First-principles data

Q: What does r²SCAN give for Ca(OH)Cl (P63mc) (remark: without LO-TO splitting)?
A: The highest phonon wavenumber at q = 0 (without LO–TO splitting) is 3752 cm⁻¹.

Q: What does r²SCAN give for Ge(SeO3)2 (Pa-3, #205) (remark: without LO-TO splitting)?
A: The highest phonon wavenumber at q = 0 (without LO–TO splitting) is 873 cm⁻¹.

Task: estimate the r²SCAN result for Pb4SSe2Te (P2/m, #10) (biaxial ε∥ = -1.6%, (001) plane) (remark: without LO-TO splitting).
Answer: highest phonon wavenumber at q = 0 (without LO–TO splitting) 167 cm⁻¹

Q: What does GGA-PBEsol give for Sn4SSeTe2 (R3m, #160) (biaxial ε∥ = +3.6%, (11-20) plane) (remark: doubtful: the cells may differ in a second way, such as a distortion that only some of them made, so their differences needn't come from the stated change; without LO-TO splitting)?
A: The highest phonon wavenumber at q = 0 (without LO–TO splitting) is 189 cm⁻¹.

Task: estimate the GGA-PBEsol result for SrAlInSnO6 (R3, #146) (biaxial ε∥ = +2%, (11-20) plane) (remark: without LO-TO splitting).
Answer: highest phonon wavenumber at q = 0 (without LO–TO splitting) 565 cm⁻¹

Task: estimate the r²SCAN+rVV10 result for Cu2SnTe3 (Imm2, #44) (remark: without LO-TO splitting).
Answer: highest phonon wavenumber at q = 0 (without LO–TO splitting) 189 cm⁻¹

Task: estimate the CHGNet 0.3.0 (machine-learned potential) result for ZrTe (P-6m2) (+0.75% uniaxial strain along [11-20]) (remark: doubtful: it relaxed to a cell whose proportions differ from the given one's by over 8%; without LO-TO splitting).
Answer: highest phonon wavenumber at q = 0 (without LO–TO splitting) 151 cm⁻¹

Task: estimate the MACE-MPA-0 (machine-learned potential) result for WMoRh2 (Pmm2) (remark: without LO-TO splitting).
Answer: highest phonon wavenumber at q = 0 (without LO–TO splitting) 194 cm⁻¹

Task: estimate the PET-MAD-S 1.6 (machine-learned potential) result for SrAg2PbS4 (I-42m, #121) (under uniaxial strain of +1.5% in the [100] direction) (remark: without LO-TO splitting).
Answer: highest phonon wavenumber at q = 0 (without LO–TO splitting) 309 cm⁻¹

Q: What does HSE give for Zn2SnS4 (I-4, #82) (remark: without LO-TO splitting)?
A: The highest phonon wavenumber at q = 0 (without LO–TO splitting) is 362 cm⁻¹.

Task: estimate the r²SCAN result for Al2SiS (I-42d, #122) (remark: without LO-TO splitting).
Answer: highest phonon wavenumber at q = 0 (without LO–TO splitting) 477 cm⁻¹

Q: What does PET-OMat-S (machine-learned potential) give for Y2Ni3 (Cmce, #64) (remark: without LO-TO splitting)?
A: The highest phonon wavenumber at q = 0 (without LO–TO splitting) is 263 cm⁻¹.

Task: estimate the r²SCAN result for RbCuO (I4/mmm, #139) (remark: without LO-TO splitting).
Answer: highest phonon wavenumber at q = 0 (without LO–TO splitting) 606 cm⁻¹

Task: estimate the GGA-PBEsol result for Ag2Tl (Cmcm, #63) (remark: without LO-TO splitting).
Answer: highest phonon wavenumber at q = 0 (without LO–TO splitting) 144 cm⁻¹

Task: estimate the r²SCAN+rVV10 result for Na2ZnGe2Se6 (I4/mcm, #140) (remark: without LO-TO splitting).
Answer: highest phonon wavenumber at q = 0 (without LO–TO splitting) 317 cm⁻¹

Task: estimate the r²SCAN result for PbZr3O4F6 (Fm-3m, #225) (remark: without LO-TO splitting).
Answer: highest phonon wavenumber at q = 0 (without LO–TO splitting) 664 cm⁻¹

Q: What does r²SCAN give for Ba2TlTaO6 (Fm-3m, #225) (remark: without LO-TO splitting)?
A: The highest phonon wavenumber at q = 0 (without LO–TO splitting) is 807 cm⁻¹.